r²SCAN run on Al1 Hf1 Ni1 [P6̄2m] finished: net moment = 0.00 μB per formula unit
r²SCAN run on spinel CuCr₂S₄ finished: magnetic moment per formula unit = 5.11 μB
PW91 run on B4 Fe1 Ni3 [Cm] finished: total magnetic moment = 0.47 μB/formula unit
GGA-PBE run on Al13 Ge4 Mn4 [F4̄3m] (remark: another spin order may be lower) finished: net magnetic moment = 1.30 μB/formula unit
r2SCAN+rVV10 run on Cl6 Fe1 Hf1 [P3̄1c] finished: total magnetic moment = 0.00 μB per formula unit
r2SCAN+rVV10 run on Ga1 In1 S1 [P2₁/c] finished: total magnetic moment per formula unit = 0.00 μB
r²SCAN run on Be1 Cu1 N4 P1 Ti1 [I4̄] finished: magnetic moment = 0.00 μB per formula unit
GGA-PBEsol run on Mg3Hf2Zr [P-3m1] finished: total spin moment per formula unit = 0.00 μB
GGA-PBEsol run on F6 Mo1 Sr1 [C2] (remark: another spin order may be lower) finished: magnetic moment per formula unit = 2.0 μB
r2SCAN+rVV10 run on NaY2Te3 [Immm] finished: net magnetic moment = 0.00 μB per formula unit
r²SCAN run on Co3 Mn1 [Cmcm] finished: net moment = 9.10 μB per formula unit
r2SCAN+rVV10 run on Br2 F2 Sn1 [C2/c] finished: net moment = 0.00 μB per formula unit
r²SCAN run on double perovskite Ba₂YSbO₆ finished: net magnetic moment = 0.00 μB per formula unit
r²SCAN run on beta-Li2TiO3 [C2/c] finished: total magnetic moment = 0.00 μB per formula unit
r2SCAN+U run on MnFeO2(OH)2 [P21] finished: net magnetic moment = 0.00 μB/formula unit
r2SCAN+U run on CrRuF8 [P-1] finished: magnetic moment = 0.00 μB/formula unit
r²SCAN run on CaRh2As2 [I4/mmm] finished: net magnetic moment = 0.00 μB per formula unit
r²SCAN run on Ni2 V1 [Cmcm] finished: net moment per formula unit = 0.00 μB
vdW-DF-cx run on Ge1 Mg6 Sb1 [P4/nmm] finished: total magnetic moment = 0.00 μB per formula unit
r2SCAN+U run on Cd1 Cu3 O12 Ti4 [Im3̄] (remark: in its own antiferromagnetic order) finished: net magnetic moment = 0.00 μB/formula unit
GGA-PBE run on C6 Fe3 Lu4 [R3̄m] (remark: another spin order may be lower) finished: magnetic moment = 6.59 μB/formula unit
r²SCAN run on Cu1 Ge1 Ni1 S4 [Imma] finished: magnetic moment per formula unit = 1.00 μB
r2SCAN+U run on Co1 Li5 Mn2 Ni2 O10 [P1] finished: total magnetic moment = 0.00 μB/formula unit
PBE+U run on Cr2 O6 Sb1 [P4₂/mnm] finished: magnetic moment = 5.00 μB per formula unit